Computed values

Q: What does rVV10 give for PbAt2 in P63mc (-1.2% uniaxial strain along [11-20])?
A: The volume is 45.1 Å³ per atom.

Q: What does r2SCAN with spin–orbit coupling give for Mn₂La₂C₃ in C2/m?
A: The magnetic anisotropy constant is 0.52 MJ/m³ and the magnetic anisotropy energy is 0.17 meV per magnetic atom.

Q: What does r²SCAN give for NiAs-type IrSb?
A: The volume is 19.6 Å³ per atom.

Task: estimate the r2SCAN+U result for NiBiCa₂O₆ in P2₁/m.
Answer: resistivity times mean free path along worst axis 174 ×10⁻¹⁶ Ω m² and spin polarisation of current 100 %

Q: What does r2SCAN+rVV10 give for Y₃CeK₄S₈ in R3̄m?
A: The site moments (Ce) is 0.99 μB.

Q: What does r2SCAN+rVV10 give for C₂₀H₁₃BrO₅ in P1̄?
A: The electron mass (along a) is 4.5 m_e and the electron mass (at 8° from c) is 15 m_e.

Q: What does PBEsol give for As substituting for S in RaS2 in C2/c (1 in 16)?
A: The net spin moment of the cell is 1 μB and the largest spin moment on one atom is 0.264 μB.

Task: estimate the r²SCAN result for RhScY₃ in C2/m.
Answer: electrons per atom (filled shells, Y 4d) 2.0, band centre from the Fermi level (filled shells, Y 4d) -1.41 eV, electrons per atom (filled shells, Sc 3d) 1.7, band centre from the Fermi level (filled shells, Sc 3d) -1.41 eV, electrons per atom (filled shells, Rh 4d) 8.4 and band centre from the Fermi level (filled shells, Rh 4d) -3.12 eV

Q: What does r2SCAN+rVV10 give for C11H7Cl2NS in P21?
A: The elastic constant (C44) is 8.6 GPa, the elastic constant (C55) is 9.1 GPa, the elastic constant (C66) is 3.0 GPa, the elastic constant (C15) is -4.0 GPa, the elastic constant (C25) is 1.4 GPa and the elastic constant (C35) is -2.3 GPa.

Q: What does r2SCAN+rVV10 give for Ti(0001) bonded to Pt₂Si(101) (remark: this method failed its lab check)?
A: The work of separation is 4.36 J/m², the work of adhesion (at most twice the metal's surface energy) is 4.36 J/m² and the contact angle is 36 degrees.

Q: What does r2SCAN+rVV10 give for CsSbCl₆ (cesium hexachloroantimonate) in C2/c?
A: The mean electron mass is 2.50 electron masses.

Task: estimate the r2SCAN+rVV10 result for Na3HoBr6 in R3.
Answer: electron density of states mass 7.6 m_e, effective density of conduction states at 300 K 5.3e+20 per cm³, distance to the next conduction band 0.02 eV, hole mass 4.2 m_e, hole density of states mass 4.5 m_e and effective density of valence states at 300 K 2.4e+20 per cm³

Q: What does r2SCAN+rVV10 give for CuNa₂KBr₄ in Cmcm?
A: The mean electron mass is 0.35 electron masses.

Q: What does HSE06 give for a nearest-neighbor Mg_{Si}–Fᵢ pair in α-quartz silica in P3₂21 (remark: Mg_Si–F_i(-1) can rearrange into a lower defect; Mg_Si–F_i can rearrange into a lower defect)?
A: The transition level above valence band (-1/-2) is 3.35 eV and the transition level below conduction band (-1/-2) is 4.43 eV.

Task: estimate the r²SCAN result for Na₄B₂O₅ in C2/c.
Answer: hole mass (at 19° from a) 6.9 m_e and hole mass (along b) 22 m_e

Q: What does r²SCAN give for NH₄BAsO₄F in Cc?
A: The powder d is 1.19 pm/V, the largest d with pump and harmonic polarised alike is 1.88 pm/V and the Miller ratio is 0.334 pm/V.

Task: estimate the r2SCAN-L result for ZnNiPt₂ in Pmmm (FM state).
Answer: energy of formation -0.31 eV per atom

Q: What does RPBE give for the (101) facet of BiSn₃In in P2₁/m (remark: relaxed again to a b axis 7% longer than its try's)?
A: The adsorption energy of CO by RPBE is -0.01 eV, the adsorption energy of COOH by RPBE is 0.22 eV and the adsorption energy of CO less that of COOH by RPBE is -0.22 eV.

Task: estimate the r2SCAN+U result for V12O29 in P-1.
Answer: net moment 0.05 μB per atom

Task: estimate the r2SCAN+rVV10 result for ZnMgTe₂ in Pna2₁.
Answer: gap slope with pressure 111 meV/GPa, calculated gap slope with log volume -4.96 eV, calculated least direct gap slope with log volume -4.96 eV and hydrostatic bulk modulus 44.6 GPa

Task: estimate the r²SCAN result for Cr₈Mn₃ZnS₁₆ in R3m.
Answer: vibrational free energy (50 K) 46 meV/atom, vibrational free energy (100 K) 44 meV/atom, vibrational free energy (200 K) 33 meV/atom, vibrational free energy (298 K) 12 meV/atom, vibrational free energy (600 K) -92 meV/atom and vibrational free energy (1000 K) -289 meV/atom

Q: What does r²SCAN give for Pd₂CaP in Cmcm?
A: The colour CIELAB (L*) is 72, the colour CIELAB (a*) is 0.00, the colour CIELAB (b*) is 6 and the colour CIELAB (C*) is 6.

Q: What does HSE06 with spin–orbit coupling give for Ge₇Si₉ in P1?
A: The undoped carriers of each sign (600 K) is 3.5e+15 per cm³ and the undoped carriers of each sign (900 K) is 1.8e+17 per cm³.

Task: estimate the PET-OMat-S (machine-learned potential) result for Ga2SSe2 in I41md.
Answer: bulk modulus 26 GPa

Q: What does PBEsol+SOC give for Co₄MoHf₅ in P4/mmm?
A: The density of states within about 0.2 eV of the Fermi level is 0.908 states/eV per atom, the largest spin moment on one atom is 0.828 μB and the largest orbital moment on one atom, in size is 0.059 μB.

Task: estimate the r2SCAN+rVV10 shifted to the HSE06 gap result for Al₂Mg₂Se₄S in P3̄m1.
Answer: refractive index at long wavelengths 2.33, electronic permittivity 5.43, refractive index at 589 nm 2.44, birefringence at long wavelengths 0.072, birefringence at 589 nm 0.089 and onset of direct absorption at 1 per μm 3.41 eV

Task: estimate the r²SCAN result for Ni₄DyB in P6/mmm (remark: metallic, and in good metals electrons carry most of the heat).
Answer: electronic thermal conductivity by Wiedemann Franz at 300 K 40 W/(m K), bulk over shear modulus 2.09, longitudinal sound speed 5.57 km/s, transverse sound speed 3.01 km/s, mean sound speed 3.36 km/s, Debye temperature 436 K and minimum lattice thermal conductivity 1.2 W/(m K)

Q: What does r²SCAN give for Mn₂N (dimanganese nitride) in P4₂/mnm?
A: The colour CIELAB (L*) is 74, the colour CIELAB (a*) is 1, the colour CIELAB (b*) is 4 and the colour CIELAB (C*) is 5.

Task: estimate the r²SCAN result for migration of the Au interstitial in 3C-silicon carbide (q = +1) (remark: this method missed its lab check).
Answer: migration barrier (in all three dimensions) 1.77 eV

Q: What does r²SCAN give for Sn₂Y₄N in I4/mmm?
A: The permittivity at 633 nm (ε1) is 6.6 and the permittivity at 633 nm (ε2) is 17.

Task: estimate the r²SCAN result for AgCa₈N₄ in I4/m.
Answer: states at the Fermi level per eV per atom of its element (Ag 4d) 0.014, states at the Fermi level per eV per atom of its element (Ca 3d) 0.18 and states at the Fermi level per eV per atom of its element (N 2p) 0.086

Q: What does r²SCAN give for Ca6Tl5Sn in Cmmm?
A: The width of hyperbolic range is 0.00 eV and the mean interband ε2 from 800 to 2500 nm is 25.